Calculated properties

## Ba3Gd2P4S16 [Pbcn]
PBE results
remark: in its own antiferromagnetic order
net spin moment: 0.0 μB per atom

## In3SnO6 [#5], nonmagnetic calculation
r²SCAN+rVV10 results
calculated direct band gap: 0.46 eV

## BiIn2RuO8 [#65]
r2SCAN results
separation of the two highest valence bands in the VBM spin channel: 0.10 eV

## Hf3CN2(001) surface [#71], top layer HfN, then HfC
r2SCAN results
outward relaxation of surface Hf atoms relative to the slab center: -0.07 Å
outward relaxation of surface N atoms relative to the slab center: -0.12 Å

## ordered W0.75Mo0.25Se2 [#187]
r²SCAN+rVV10 results
EFG Vzz (Mo): -7.09 ×10²¹ V/m²
Mo quadrupolar asymmetry parameter ηQ: 0.00
Mo NQCC (absolute value): 3.77 MHz
max. NQR freq. (Mo): 1.13 MHz

## LiVF4 [P2/c]
r²SCAN+U results
net spin moment: 0.3 μB per atom

## columbite MgNb2O6(110) with a cubic SrO(100) overlayer
r²SCAN+rVV10 results
work of separation W_sep: 1.17 J/m2
minimum distance across the interface d_min: 1.93 Å
potential step due to the interface dipole: -2.14 eV

## Sr4Fe4O11 [#65]
r²SCAN+U results
energy above the ground-state hull: 0.0 meV/atom
calculated density: 5.37 g/cm3